Simulation summary

At the r2SCAN level, a (10-14) slab of TaZrC2 in R-3m, rhombohedral shows an electron work function of 3.44 eV.

At the HSE06 level, a (010) slab of Sn7Y3 in Cmmm, orthorhombic (13.1 Å thick film) shows an electron work function of 3.98 eV.

At the r2SCAN level, the (001) surface of CeNiAl4 in Cmcm (ending in half a plane of Al over Al and CeNiAl) shows an electron work function of 4.01 eV.

At the r2SCAN level, the (001) surface of U2V2C3 in C2/m shows an electron work function of 2.84 eV.

According to PBEsol, a (100) slab of CuScMg2 in I4/mmm, tetragonal (6.7 Å thick film) has an electron work function of 3.49 eV.

At the r2SCAN level, a (21-30) slab of Sn3NiZr5 in P63/mcm, hexagonal (NM calculation) shows an electron work function of 4.21 eV.

At the LDA level, a (110) slab of AlCoRuTi in F-43m, cubic (4.2 Å thick film) shows an electron work function of 4.83 eV.

At the r2SCAN level, the (001) surface of Sc4Mg3Ni in P4/mmm (ending in Mg over Sc, Mg and Sc) shows an electron work function of 3.13 eV.

At the r2SCAN level, a (211) slab of Os4NdP12 in Im-3, cubic (outermost layer P, subsurface NdOs2) shows an electron work function of 4.14 eV.

At the r2SCAN level, a (111) slab of RhMg6 in Cmcm, orthorhombic shows an electron work function of 3.75 eV.

According to LDA, the (10-10) surface of Sc2ZrO in P63/mmc (8.2 Å film) has an electron work function of 3.11 eV.

According to r2SCAN, a (114) slab of InAc2Te in P4/mmm, tetragonal has an electron work function of 2.98 eV.

According to HSE06, the (100) surface of Ti5Sb in Cmmm (12.0 Å film) has an electron work function of 3.89 eV.

At the r2SCAN level, a (111) slab of Al10Fe2Ce in Cmcm, orthorhombic (outermost layer 0.5 Al (out of 2 Al), subsurface Al, Al, Al, Al, 2 Fe, Al, Al, Al, Al, 2 Al and 2 Al) shows an electron work function of 4.35 eV.

At the r²SCAN+rVV10 level, the (10-11) surface of Co2ZnSn4 in R-3m (3.6 Å film) shows an electron work function of 4.45 eV.

At the r2SCAN level, a (201) slab of SnWTa2 in P42/mmc, tetragonal shows an electron work function of 4.42 eV.

At the PBEsol level, a (010) slab of Nb2Ti2CN3 in C2/m, monoclinic (6.1 Å thick film) shows an electron work function of 3.58 eV.

According to r2SCAN, a (110) film of SnPtSc (thickness ≈ 9 Å) has an electron work function of 3.86 eV.

According to LDA, a (11-20) slab of ZnCr4C2P in P-6m2, hexagonal (4.3 Å thick film) has an electron work function of 4.51 eV.

At the r²SCAN+rVV10 level, a (0001) slab of ScZn2Te4 in P-3m1, trigonal shows an electron work function of 6.22 eV.

According to r2SCAN, a (010) slab of ZrHf2N in Cmmm, orthorhombic (outermost layer Hf, subsurface ZrN) has an electron work function of 3.52 eV.

At the r2SCAN level, a (101) slab of PtZr2 in I4/mcm, tetragonal shows an electron work function of 3.63 eV.

According to r2SCAN, the (010) surface of HfTiN in Cmmm (ending in Ti2N2 over Hf) has an electron work function of 2.95 eV.

According to r2SCAN, a (010) slab of V4TaB6 in Cmmm, orthorhombic (outermost layer V, subsurface B and B) has an electron work function of 3.54 eV.